{"compound": "CsSi", "space_group": "P-43n", "method": "DFT-HSE06", "calculated least direct gap [eV]": 2.14, "calculated band gap with spin-orbit coupling [eV]": 2.14}
{"compound": "tetragonal Cs3NaGe9", "space_group": "#75", "method": "DFT-HSE06", "calculated least direct gap [eV]": 1.53}
{"compound": "orthorhombic Ba5In2Sb6", "space_group": "#55", "method": "DFT-HSE06", "calculated least direct gap [eV]": 0.45, "calculated band gap with spin-orbit coupling [eV]": 0.37, "calculated least direct gap with spin-orbit coupling [eV]": 0.37}
{"compound": "NiAs-type MgS", "method": "DFT-HSE06", "calculated least direct gap [eV]": 4.65}
{"compound": "orthorhombic Sr2ZnBiSb", "space_group": "#36", "method": "DFT-HSE06", "calculated least direct gap [eV]": 0.70, "calculated band gap with spin-orbit coupling [eV]": 0.28, "calculated least direct gap with spin-orbit coupling [eV]": 0.28}
{"compound": "tetragonal CsCdAs", "space_group": "#129", "method": "DFT-HSE06", "calculated least direct gap [eV]": 0.89, "calculated band gap with spin-orbit coupling [eV]": 0.70}
{"compound": "Sr3Mn2TaO9", "space_group": "P-3m1", "method": "DFT-HSE06", "calculated least direct gap [eV]": 1.71, "calculated band gap with spin-orbit coupling [eV]": 1.69}
{"compound": "monoclinic Cu2PtF6", "space_group": "#15", "method": "DFT-HSE06", "calculated least direct gap [eV]": 0.61}